compound, theory, valence offset (film less substrate) [eV], conduction offset (film less substrate) [eV]
"P4mm BaTiO₃ (110) on P4₂/mnm MnF₂ (110), lattice match 2", r²SCAN+rVV10 with HSE06 band edges, -0.0838, -1.62